DFT results

compound & space group & method & result \\
\hline
SrLuSi4N7 & P63mc, hexagonal & DFT-r2SCAN & mean Bader charge (Sr) 1.57 e; mean Bader charge (Lu) 2.13 e; mean Bader charge (Si) 3.15 e; mean Bader charge (N) -2.33 e \\
La2RuRh3Ge4 & P-4m2 & DFT-r2SCAN & mean Bader charge (La) 1.58 e; mean Bader charge (Ru) -0.55 e; mean Bader charge (Rh) -0.66 e; mean Bader charge (Ge) -0.16 e \\
yttrium germanide (Y5Ge6) & Cmmm, orthorhombic & DFT-r2SCAN & mean Bader charge (Y) 1.55 e; mean Bader charge (Ge) -1.30 e \\
niobium sulfide (Nb2S) & C2/m, monoclinic & DFT-r2SCAN & mean Bader charge (Nb) 0.60 e; mean Bader charge (S) -1.20 e \\
RbVF4 & Cmmm & r2SCAN+U & mean Bader charge (Rb) 0.93 e; mean Bader charge (V) 2.14 e; mean Bader charge (F) -0.77 e \\
LaNiIrSn2 intermetallic & P4/nmm, tetragonal & DFT-r2SCAN & mean Bader charge (La) 1.57 e; mean Bader charge (Ni) -0.71 e; mean Bader charge (Ir) -1.07 e; mean Bader charge (Sn) 0.10 e \\
VNi3Ga2 intermetallic & P4/mmm, tetragonal & DFT-r2SCAN & mean Bader charge (V) 0.99 e; mean Bader charge (Ni) -0.54 e; mean Bader charge (Ga) 0.31 e \\
Sc3Co7Al2 & R-3m & DFT-r2SCAN & mean Bader charge (Sc) 1.53 e; mean Bader charge (Co) -1.07 e; mean Bader charge (Al) 1.46 e \\
C4H15N5O5S & P-1, triclinic & r2SCAN+rVV10 & mean Bader charge (C) 1.06 e; mean Bader charge (H) 0.36 e; mean Bader charge (O) -1.40 e; mean Bader charge (N) -1.34 e; mean Bader charge (S) 4.06 e \\
Y4InSn3 intermetallic & Pmm2, orthorhombic & DFT-r2SCAN & mean Bader charge (Y) 1.54 e; mean Bader charge (In) -1.40 e; mean Bader charge (Sn) -1.59 e \\
AlNb3(PO4)6 & R3, rhombohedral & DFT-r2SCAN & mean Bader charge (Al) 2.64 e; mean Bader charge (Nb) 3.04 e; mean Bader charge (P) 3.92 e; mean Bader charge (O) -1.47 e \\
Ni4Zn intermetallic & R-3m, rhombohedral & DFT-r2SCAN & mean Bader charge (Ni) -0.04 e; mean Bader charge (Zn) 0.17 e \\
Nd2(CO3)3 & I213, cubic & DFT-r2SCAN & mean Bader charge (Nd) 2.35 e; mean Bader charge (C) 2.38 e; mean Bader charge (O) -1.31 e \\
NiPd7Pt4 intermetallic & P-3m1, trigonal & DFT-r2SCAN & mean Bader charge (Ni) 0.35 e; mean Bader charge (Pd) 0.02 e; mean Bader charge (Pt) -0.12 e \\
cesium cobalt palladium fluoride (Cs2CoPd3F12) & P-1, triclinic & r2SCAN+U & mean Bader charge (Cs) 0.95 e; mean Bader charge (Co) 1.61 e; mean Bader charge (Pd) 1.51 e; mean Bader charge (F) -0.67 e \\
Hf3MnCo2 intermetallic & P4/mmm, tetragonal & DFT-r2SCAN & mean Bader charge (Hf) 1.28 e; mean Bader charge (Mn) -1.23 e; mean Bader charge (Co) -1.31 e \\